At the r2SCAN shifted to the HSE06 gap level, CoCr2Se4 [Fd-3m] shows a direct absorption coefficient at 589 nm of 39 per μm and a photovoltaic efficiency limit of a 0.5 μm film from direct optical transitions of 14.5 %.

At the r2SCAN+rVV10 shifted to the HSE06 gap level, ZnRh2Te4 [Fd-3m] shows a direct absorption coefficient at 589 nm of 43 per μm and a photovoltaic efficiency limit of a 0.5 μm film from direct optical transitions of 7.5 %.

According to r2SCAN shifted to the HSE06 gap, half-Heusler NbRuSb has a direct absorption coefficient at 589 nm of 0.00 per μm and a photovoltaic efficiency limit of a 0.5 μm film from direct optical transitions of 5.3 %.

According to r2SCAN+U shifted to the HSE06 gap, NbVF6 [Fm-3m] has a direct absorption coefficient at 589 nm of 0.00 per μm and a photovoltaic efficiency limit of a 0.5 μm film from direct optical transitions of 5.5 %.

At the r2SCAN+rVV10 shifted to the HSE06 gap level, Na8SnSb4 [Fd-3m] shows a direct absorption coefficient at 589 nm of 7.3 per μm and a photovoltaic efficiency limit of a 0.5 μm film from direct optical transitions of 23.2 %.

At the r2SCAN shifted to the HSE06 gap level, Rb2BiNpO6 [Fm-3m] shows a direct absorption coefficient at 589 nm of 0.00 per μm and a photovoltaic efficiency limit of a 0.5 μm film from direct optical transitions of 1.9 %.